Computed values

* Ge1 Pd1 Ti1 (P-62m, no. 189): LDA D(E) averaged from about 0.2 eV below to about 0.2 eV above E$_F$ 0.551 states/eV per atom